DFT results

- VTi2C3 [P-3m1], double counting: fixed, bands: r2scan, kelvin: 600: r²SCAN+DMFT at 600 K with a fixed double counting magnetic-ion contribution to the states at the poorer edge of the DMFT gap (0 if there is no gap or a wide band sets it) 0.00 %, electronic heat capacity coefficient by DMFT 5.58 mJ/(mol K²)
- AlMn5Ti3 [P6_3/mcm], double counting: fixed, bands: pbesol, kelvin: 600: PBEsol+DMFT at 600 K with a fixed double counting magnetic-ion contribution to the states at the poorer edge of the DMFT gap (0 if there is no gap or a wide band sets it) 0.00 %, electronic heat capacity coefficient by DMFT 35.1 mJ/(mol K²)
- CoAlSi [P21/m]: PBEsol+DMFT at 600 K with a fixed double counting magnetic-ion contribution to the states at the poorer edge of the DMFT gap (0 if there is no gap or a wide band sets it) 0.00 %, electronic heat capacity coefficient by DMFT 4.23 mJ/(mol K²)
- C15 NbCo2 [Fd-3m]: r²SCAN+DMFT at 600 K with a fixed double counting magnetic-ion contribution to the states at the poorer edge of the DMFT gap (0 if there is no gap or a wide band sets it) 0.00 %, electronic heat capacity coefficient by DMFT 12.9 mJ/(mol K²) [lab value: Sommerfeld coefficient = 18.9 mJ/(mol K²) (MgCu2 type)]
- CdNi4Gd [F-43m]: PBEsol+DMFT at 600 K with a fixed double counting magnetic-ion contribution to the states at the poorer edge of the DMFT gap (0 if there is no gap or a wide band sets it) 0.00 %, electronic heat capacity coefficient by DMFT 14.94 mJ/(mol K²)
- NiFeCaP2 [I-4m2], double counting: fixed, bands: pbesol, kelvin: 600: PBEsol+DMFT at 600 K with a fixed double counting magnetic-ion contribution to the states at the poorer edge of the DMFT gap (0 if there is no gap or a wide band sets it) 0.00 %, electronic heat capacity coefficient by DMFT 27.0 mJ/(mol K²)
- Sr2NiRh2 [Cmce], double counting: fixed, bands: pbesol, kelvin: 600: PBEsol+DMFT at 600 K with a fixed double counting magnetic-ion contribution to the states at the poorer edge of the DMFT gap (0 if there is no gap or a wide band sets it) 0.00 %, electronic heat capacity coefficient by DMFT 25.35 mJ/(mol K²)
- Ni3Ti5 [R-3m], double counting: fixed, bands: pbesol, kelvin: 600: PBEsol+DMFT at 600 K with a fixed double counting magnetic-ion contribution to the states at the poorer edge of the DMFT gap (0 if there is no gap or a wide band sets it) 0.00 %, electronic heat capacity coefficient by DMFT 34.48 mJ/(mol K²)
- TiVP [Pnma]: r²SCAN+DMFT at 600 K with a fixed double counting magnetic-ion contribution to the states at the poorer edge of the DMFT gap (0 if there is no gap or a wide band sets it) 0.00 %, electronic heat capacity coefficient by DMFT 3.27 mJ/(mol K²)
- Sc2Ti3Si4 [P21/c]: r²SCAN+DMFT at 600 K with a fixed double counting magnetic-ion contribution to the states at the poorer edge of the DMFT gap (0 if there is no gap or a wide band sets it) 0.00 %, electronic heat capacity coefficient by DMFT 17.19 mJ/(mol K²)
- Ti3SiC2 [P6_3/mmc]: PBEsol+DMFT at 600 K with a fixed double counting magnetic-ion contribution to the states at the poorer edge of the DMFT gap (0 if there is no gap or a wide band sets it) 0.00 %, electronic heat capacity coefficient by DMFT 6.72 mJ/(mol K²) [lab value: Sommerfeld coefficient = 5.208 mJ/(mol K²)]
- Ga2Ni2Si [P-3m1]: r²SCAN+DMFT at 600 K with a fixed double counting magnetic-ion contribution to the states at the poorer edge of the DMFT gap (0 if there is no gap or a wide band sets it) 0.00 %, electronic heat capacity coefficient by DMFT 2.80 mJ/(mol K²)
- G-phase Co16Nb6Ge7: r²SCAN+DMFT at 600 K with a fixed double counting magnetic-ion contribution to the states at the poorer edge of the DMFT gap (0 if there is no gap or a wide band sets it) 0.00 %, electronic heat capacity coefficient by DMFT 107.0 mJ/(mol K²)
- RhNiNb6 [Pm-3]: r²SCAN+DMFT at 600 K with a fixed double counting magnetic-ion contribution to the states at the poorer edge of the DMFT gap (0 if there is no gap or a wide band sets it) 0.00 %, electronic heat capacity coefficient by DMFT 12.16 mJ/(mol K²)
- Nb5Se8 [C2/m]: PBEsol+DMFT at 600 K with a fixed double counting magnetic-ion contribution to the states at the poorer edge of the DMFT gap (0 if there is no gap or a wide band sets it) 0.00 %, electronic heat capacity coefficient by DMFT 12 mJ/(mol K²)
- Nb2TiC3 [C2/m]: r²SCAN+DMFT at 600 K with a fixed double counting magnetic-ion contribution to the states at the poorer edge of the DMFT gap (0 if there is no gap or a wide band sets it) 0.00 %, electronic heat capacity coefficient by DMFT 4.8 mJ/(mol K²)
- Pd3Ni2 [P4/nmm]: r²SCAN+DMFT at 600 K with a fixed double counting magnetic-ion contribution to the states at the poorer edge of the DMFT gap (0 if there is no gap or a wide band sets it) 0.00 %, electronic heat capacity coefficient by DMFT 54.5 mJ/(mol K²)
- Zr2TiC2 [C2/m], double counting: fixed, bands: pbesol, kelvin: 600: PBEsol+DMFT at 600 K with a fixed double counting magnetic-ion contribution to the states at the poorer edge of the DMFT gap (0 if there is no gap or a wide band sets it) 0.00 %, electronic heat capacity coefficient by DMFT 5.25 mJ/(mol K²)
- Be32Co5Fe10Sc [F-43m], double counting: fixed, bands: r2scan, kelvin: 600: r²SCAN+DMFT at 600 K with a fixed double counting magnetic-ion contribution to the states at the poorer edge of the DMFT gap (0 if there is no gap or a wide band sets it) 0.00 %, electronic heat capacity coefficient by DMFT 197 mJ/(mol K²)
- MnTiHfC [I4mm], double counting: fixed, bands: pbesol, kelvin: 600: PBEsol+DMFT at 600 K with a fixed double counting magnetic-ion contribution to the states at the poorer edge of the DMFT gap (0 if there is no gap or a wide band sets it) 0.00 %, electronic heat capacity coefficient by DMFT 19.6 mJ/(mol K²)
- ZnRh2Ni2 [I4/mmm], double counting: fixed, bands: r2scan, kelvin: 600: r²SCAN+DMFT at 600 K with a fixed double counting magnetic-ion contribution to the states at the poorer edge of the DMFT gap (0 if there is no gap or a wide band sets it) 0.00 %, electronic heat capacity coefficient by DMFT 27.0 mJ/(mol K²)
- ScCo4Al8 [I4/mmm], double counting: fixed, bands: r2scan, kelvin: 600: r²SCAN+DMFT at 600 K with a fixed double counting magnetic-ion contribution to the states at the poorer edge of the DMFT gap (0 if there is no gap or a wide band sets it) 0.00 %, electronic heat capacity coefficient by DMFT 22 mJ/(mol K²)
- Er6MnBi2 [P-62m]: r²SCAN+DMFT at 600 K with a fixed double counting (remark: 4f levels left out) magnetic-ion contribution to the states at the poorer edge of the DMFT gap (0 if there is no gap or a wide band sets it) 0.00 %, electronic heat capacity coefficient by DMFT 10.53 mJ/(mol K²)
- MnVHfC [I4mm], double counting: fixed, bands: pbesol, kelvin: 600: PBEsol+DMFT at 600 K with a fixed double counting magnetic-ion contribution to the states at the poorer edge of the DMFT gap (0 if there is no gap or a wide band sets it) 0.00 %, electronic heat capacity coefficient by DMFT 3.2 mJ/(mol K²)
- GaFe2Si [P4/mmm]: r²SCAN+DMFT at 600 K with a fixed double counting magnetic-ion contribution to the states at the poorer edge of the DMFT gap (0 if there is no gap or a wide band sets it) 0.00 %, electronic heat capacity coefficient by DMFT 9.2 mJ/(mol K²)
- Mn2FeNiB4 [Pmma], double counting: fixed, bands: r2scan, kelvin: 600: r²SCAN+DMFT at 600 K with a fixed double counting magnetic-ion contribution to the states at the poorer edge of the DMFT gap (0 if there is no gap or a wide band sets it) 0.00 %, electronic heat capacity coefficient by DMFT 66.4 mJ/(mol K²)
- SnNiNd [Pnma]: r²SCAN+DMFT at 600 K with a fixed double counting (remark: 4f levels left out) magnetic-ion contribution to the states at the poorer edge of the DMFT gap (0 if there is no gap or a wide band sets it) 0.00 %, electronic heat capacity coefficient by DMFT 7.92 mJ/(mol K²)
- NiVY [P-4m2], double counting: fixed, bands: pbesol, kelvin: 600: PBEsol+DMFT at 600 K with a fixed double counting magnetic-ion contribution to the states at the poorer edge of the DMFT gap (0 if there is no gap or a wide band sets it) 0.00 %, electronic heat capacity coefficient by DMFT 14.7 mJ/(mol K²)
- NbTi5C5 [C2/m]: PBEsol+DMFT at 600 K with a fixed double counting magnetic-ion contribution to the states at the poorer edge of the DMFT gap (0 if there is no gap or a wide band sets it) 0.00 %, electronic heat capacity coefficient by DMFT 10.35 mJ/(mol K²)
- AlTaTiC [P-3m1]: PBEsol+DMFT at 600 K with a fixed double counting magnetic-ion contribution to the states at the poorer edge of the DMFT gap (0 if there is no gap or a wide band sets it) 0.00 %, electronic heat capacity coefficient by DMFT 2.52 mJ/(mol K²)
- TiVSb [Pnma]: PBEsol+DMFT at 600 K with a fixed double counting magnetic-ion contribution to the states at the poorer edge of the DMFT gap (0 if there is no gap or a wide band sets it) 0.00 %, electronic heat capacity coefficient by DMFT 6.9 mJ/(mol K²)
- CuCo6La12 [Im-3]: PBEsol+DMFT at 600 K with a fixed double counting magnetic-ion contribution to the states at the poorer edge of the DMFT gap (0 if there is no gap or a wide band sets it) 0.00 %, electronic heat capacity coefficient by DMFT 64.2 mJ/(mol K²)